Simulation summary

When cubic double perovskite Ba₂YbTaO₆ is calculated with RPBE, the total moment μ_tot is 1.0 μB per formula unit. When Gd₂MnIr₄As₃ (P-4m2, No. 115) is calculated with DFT-HSE06 (remark: another spin order may be lower), the net moment m per formula unit is 18.29 μB. When Ti₃Co₂Cu₂Al (Pmm2, No. 25) is calculated with BLYP, the total magnetic moment is 0.47 μB/formula unit. We ran DFT-r2SCAN on Nb₄Os₂B₃ (Pmma, No. 51) and found that its magnetic moment per formula unit is 0.00 μB. We ran DFT-PBE on SrCu₂Ga (R-3m, No. 166) and found that its magnetic moment is 0.00 μB per formula unit. When Mn₂PdPtNi₄ (Pmm2, No. 25) is calculated with DFT-PBEsol (remark: another spin order may be lower), the magnetic moment is 9.13 μB/formula unit. We ran r2SCAN+rVV10 on MgAl(BO₃)(CO₃) (P2/c, No. 13) and found that its total magnetic moment per formula unit is 0.00 μB. When Mg₅V₃O₈ (Amm2, No. 38) is calculated with r2SCAN+U, the total magnetic moment is 0.00 μB per formula unit. We ran DFT-HSE06 on NaPrRuH₆ (P4₂/mmc, No. 131) (remark: another spin order may be lower) and found that its total magnetic moment per formula unit is 2.00 μB. When Zn3Fe2O6 (R3m) is calculated with r2SCAN+U, the magnetic moment is 0.00 μB per formula unit. When Ho₃Ni₆Ge₂ (Im-3m, No. 229) is calculated with DFT-r2SCAN (remark: 4f moments left out), the total spin moment is 0.00 μB per formula unit. We ran DFT-r2SCAN on Tl₂Pd₅Se₆ (R-3m, No. 166) and found that its magnetic moment per formula unit is 0.00 μB. When Na₂Zn₂W₃O₁₂ (P1, No. 1) is calculated with DFT-r2SCAN, the net magnetic moment is 0.00 μB per formula unit. We ran r2SCAN+rVV10 on TlLaCd₂Se₄ (P-3m1, No. 164) and found that its magnetic moment is 0.00 μB/formula unit. We ran DFT-r2SCAN on Gd8RhTa7O30(O2) (C2) (remark: the magnetic order is undecided) and found that its total magnetic moment per formula unit is 0.00 μB. We ran DFT-HSE06 on NaMgBO3 (C2/c) and found that its magnetic moment is 0.00 μB/formula unit. When Ca₄CoO₆ (R-3c, No. 167) is calculated with r2SCAN+U, the total magnetic moment per formula unit is 0.00 μB. We ran DFT-r2SCAN on TiFe₄ZnSi₂ (P4/mmm, No. 123) (remark: the magnetic order is undecided) and found that its total spin moment per formula unit is 1.06 μB. When Li6TeS2 (Immm) is calculated with DFT-PBE, the total magnetic moment per formula unit is 0.00 μB. We ran DFT-PBE on delafossite AgCoO₂ (R-3m, No. 166) and found that its total spin moment is 0.00 μB per formula unit. When Li2NbN2F (P-3m1) is calculated with DFT-HSE06, the total magnetic moment is 0.00 μB per formula unit. We ran DFT-r2SCAN on YSc₃Hf₅Ge₈Se₂₄ (Cm, No. 8) and found that its net moment is 0.00 μB/formula unit. We ran HSE06+D3 on SnGeSe2 (R3m) and found that its magnetic moment is 0.00 μB/formula unit. We ran r2SCAN+rVV10 on BeFe₂Si (P4/mmm, No. 123) (remark: other calculations of this phase find no net moment) and found that its total moment μ_tot is 1.31 μB per formula unit.